First-principles data

Ga2O(PO4) (P-1) | r2SCAN meta-GGA | root-mean-square displacement of Ga along one axis at 0 K: 0.040 angstrom | root-mean-square displacement of P along one axis at 0 K: 0.038 angstrom | root-mean-square displacement of O along one axis at 0 K: 0.054 angstrom
Te2SO7 (Pmn2_1, No. 31) | r2SCAN+rVV10 | root-mean-square displacement of Te along one axis at 0 K: 0.035 angstrom | root-mean-square displacement of S along one axis at 0 K: 0.044 angstrom | root-mean-square displacement of O along one axis at 0 K: 0.063 angstrom
MnPtSe4 (C2/m, No. 12) | r2SCAN+rVV10 | root-mean-square displacement of Mn along one axis at 0 K: 0.044 angstrom | root-mean-square displacement of Pt along one axis at 0 K: 0.030 angstrom | root-mean-square displacement of Se along one axis at 0 K: 0.041 angstrom
Cs2Y2PaSe6 (C2/m, No. 12) | r2SCAN+rVV10 | root-mean-square displacement of Cs along one axis at 0 K: 0.050 angstrom | root-mean-square displacement of Y along one axis at 0 K: 0.041 angstrom | root-mean-square displacement of Pa along one axis at 0 K: 0.032 angstrom | root-mean-square displacement of Se along one axis at 0 K: 0.044 angstrom
CrVO4-type iron vanadate | r2SCAN+U | root-mean-square displacement of Fe along one axis at 0 K: 0.041 angstrom | root-mean-square displacement of V along one axis at 0 K: 0.037 angstrom | root-mean-square displacement of O along one axis at 0 K: 0.057 angstrom
KP4N7 (Pnma, No. 62) | r2SCAN meta-GGA | root-mean-square displacement of K along one axis at 0 K: 0.062 angstrom | root-mean-square displacement of P along one axis at 0 K: 0.037 angstrom | root-mean-square displacement of N along one axis at 0 K: 0.053 angstrom
Na4Cd2Si3O10 (C2/c, No. 15) | r2SCAN meta-GGA | root-mean-square displacement of Na along one axis at 0 K: 0.066 angstrom | root-mean-square displacement of Cd along one axis at 0 K: 0.039 angstrom | root-mean-square displacement of Si along one axis at 0 K: 0.043 angstrom | root-mean-square displacement of O along one axis at 0 K: 0.060 angstrom
TaVO4 (P2_1/c, No. 14) | r2SCAN+U | root-mean-square displacement of Ta along one axis at 0 K: 0.028 angstrom | root-mean-square displacement of V along one axis at 0 K: 0.038 angstrom | root-mean-square displacement of O along one axis at 0 K: 0.053 angstrom
NiIrF6 (P-31c) | r2SCAN+U | root-mean-square displacement of Ni along one axis at 0 K: 0.041 angstrom | root-mean-square displacement of Ir along one axis at 0 K: 0.029 angstrom | root-mean-square displacement of F along one axis at 0 K: 0.061 angstrom
avogadrite (potassium tetrafluoroborate) | r2SCAN meta-GGA | root-mean-square displacement of K along one axis at 0 K: 0.066 angstrom | root-mean-square displacement of B along one axis at 0 K: 0.063 angstrom | root-mean-square displacement of F along one axis at 0 K: 0.079 angstrom
Hf(P2S6)2 (I4_1/a, No. 88) | r2SCAN meta-GGA | root-mean-square displacement of Hf along one axis at 0 K: 0.036 angstrom | root-mean-square displacement of P along one axis at 0 K: 0.051 angstrom | root-mean-square displacement of S along one axis at 0 K: 0.060 angstrom
CaZn2(O2)(PO4)2 (C2/c, No. 15) | r2SCAN meta-GGA | root-mean-square displacement of Ca along one axis at 0 K: 0.051 angstrom | root-mean-square displacement of Zn along one axis at 0 K: 0.046 angstrom | root-mean-square displacement of P along one axis at 0 K: 0.043 angstrom | root-mean-square displacement of O along one axis at 0 K: 0.073 angstrom
La3FeO6 (Cmc2_1, No. 36) | r2SCAN+U | root-mean-square displacement of La along one axis at 0 K: 0.033 angstrom | root-mean-square displacement of Fe along one axis at 0 K: 0.040 angstrom | root-mean-square displacement of O along one axis at 0 K: 0.060 angstrom
K2ZnP2O7 (potassium zinc pyrophosphate) (P4_2/mnm, No. 136) | r2SCAN meta-GGA | root-mean-square displacement of K along one axis at 0 K: 0.060 angstrom | root-mean-square displacement of Zn along one axis at 0 K: 0.044 angstrom | root-mean-square displacement of P along one axis at 0 K: 0.043 angstrom | root-mean-square displacement of O along one axis at 0 K: 0.062 angstrom
ordered In1.5Al0.5O3 (R-3, No. 148) | r2SCAN meta-GGA | root-mean-square displacement of In along one axis at 0 K: 0.032 angstrom | root-mean-square displacement of Al along one axis at 0 K: 0.043 angstrom | root-mean-square displacement of O along one axis at 0 K: 0.052 angstrom
MnTa2S6 (C2/m) | r2SCAN+rVV10 | root-mean-square displacement of Mn along one axis at 0 K: 0.046 angstrom | root-mean-square displacement of Ta along one axis at 0 K: 0.031 angstrom | root-mean-square displacement of S along one axis at 0 K: 0.048 angstrom
Pd2Te3 (P-3m1, No. 164) | r2SCAN+rVV10 | root-mean-square displacement of Pd along one axis at 0 K: 0.040 angstrom | root-mean-square displacement of Te along one axis at 0 K: 0.039 angstrom
LiNdP4O12 (C2/c) | r2SCAN meta-GGA | root-mean-square displacement of Li along one axis at 0 K: 0.083 angstrom | root-mean-square displacement of Nd along one axis at 0 K: 0.033 angstrom | root-mean-square displacement of P along one axis at 0 K: 0.041 angstrom | root-mean-square displacement of O along one axis at 0 K: 0.060 angstrom
Ba3YScS6 (R-3c, No. 167) | r2SCAN+rVV10 | root-mean-square displacement of Ba along one axis at 0 K: 0.039 angstrom | root-mean-square displacement of Y along one axis at 0 K: 0.039 angstrom | root-mean-square displacement of Sc along one axis at 0 K: 0.045 angstrom | root-mean-square displacement of S along one axis at 0 K: 0.053 angstrom
MnHf(AsO4)2 (I-4m2, No. 119) | r2SCAN+U | root-mean-square displacement of Mn along one axis at 0 K: 0.043 angstrom | root-mean-square displacement of Hf along one axis at 0 K: 0.027 angstrom | root-mean-square displacement of As along one axis at 0 K: 0.033 angstrom | root-mean-square displacement of O along one axis at 0 K: 0.058 angstrom
AgGa5Se8 (C2, No. 5) | r2SCAN meta-GGA | root-mean-square displacement of Ag along one axis at 0 K: 0.051 angstrom | root-mean-square displacement of Ga along one axis at 0 K: 0.045 angstrom | root-mean-square displacement of Se along one axis at 0 K: 0.044 angstrom
cubic hafnium tungstate | r2SCAN meta-GGA | root-mean-square displacement of Hf along one axis at 0 K: 0.030 angstrom | root-mean-square displacement of W along one axis at 0 K: 0.032 angstrom | root-mean-square displacement of O along one axis at 0 K: 0.068 angstrom
BaCrSe2F (P2_1/m, No. 11) | r2SCAN meta-GGA | root-mean-square displacement of Ba along one axis at 0 K: 0.042 angstrom | root-mean-square displacement of Cr along one axis at 0 K: 0.043 angstrom | root-mean-square displacement of Se along one axis at 0 K: 0.043 angstrom | root-mean-square displacement of F along one axis at 0 K: 0.067 angstrom
TlGeI3 (Pnma, No. 62) | r2SCAN+rVV10 | root-mean-square displacement of Tl along one axis at 0 K: 0.053 angstrom | root-mean-square displacement of Ge along one axis at 0 K: 0.055 angstrom | root-mean-square displacement of I along one axis at 0 K: 0.048 angstrom